Q: What does DFT (r2SCAN) give for Cr₂Gd₂C₃ in C2/m?
A: The density ρ is 7.83 g/cm3, the E_coh is 5.69 eV/atom and the DOS(EF) is 0.43 per eV per atom.